Calculated properties

With the study of adsorption in HSE06+D4 (starting from r2SCAN's structures), we obtain for the (001) surface of KGdHfO4 (P-421m) a H2O adsorption energy (HSE06+D4) of -0.93 eV.